With DFT-r2SCAN, we obtain for Hf2C3 [Cmcm] a volume per atom of 11 A^3/atom. Calculations on MnSiTa [Amm2, #38] with DFT-r2SCAN yield an average QTAIM charge of Ta of 1.05 e, an average QTAIM charge of Mn of 0.13 e and an average QTAIM charge of Si of -1.18 e. Calculations on AlV4W3 [Pmmm, #47] with DFT-r2SCAN yield a plasma frequency ωp of 3.58 eV, a root mean square (RMS) electron velocity on the Fermi surface of 3.38 ×10⁵ m/s, a resistivity–mean free path product (ρλ) of 14.1 ×10⁻¹⁶ Ω m², a smallest intraband plasma frequency of 2.76 eV, a highest plasma frequency ωp in any direction of 4.48 eV and an electrical resistivity times electron mean free path (ρ·λ) for transport along the best axis of 9.44 ×10⁻¹⁶ Ω m². With r2SCAN+rVV10 with HSE06 band edges, we obtain for Sb on Al's site in Al4SbAs3 [P-43m] a transition level ε(2+/+) measured from the VBM of 0.62 eV, a transition level ε(2+/+) measured down from the CBM of 0.74 eV, a transition level ε(+/0) measured from the VBM of 1.00 eV and a transition level ε(+/0) measured down from the CBM of 0.35 eV. Calculations on RhCu [R-3m] with DFT-r2SCAN yield a density ρ of 10.79 g/cc, a mean NN distance of 2.602 Å, a lattice constant a of 2.650 Å, a lattice constant c of 12.63 Å and an average of the 12 shortest interatomic distances from the Rh site of 2.626 Å. With DFT-r2SCAN, we obtain for Ni3RuSi4 [Pm, #6] a net spin moment of 0.0 μ_B/atom. With DFT-r2SCAN, we obtain for La2LiNi4Si3 [P-4m2, #115] an occupation n_3p per Si atom of 3.1 and a Si 3p-band center vs. EF (occupied states) of -3.00 eV. With DFT-HSE06, we obtain for YbTc2O8 [P-3m1] a calculated bandgap energy of 0.7 eV.